Formula	Symmetry	Case	Theory	Result
MgZn7O8	P3m1	(21-30) surface, ending in ZnO (out of MgZnO2) over half a plane of Zn2O2, half a plane of Zn2O2, half a plane of Zn2O2 and MgZnO2, from the bulk band edges	HSE06	surface electron affinity χ 4.2 eV
W7Ag	Cmmm	-	MACE-MPA-0 (machine-learned potential)	atomic volume 16 Å3/atom